Calculated properties

Formula  Space group  Functional  Unit cell volume (36 atoms) [Å³]  Volume per atom [Å³]
Cu₆S₉Si₂Ti  Imm2, no. 44  r2SCANh  641.5  17.82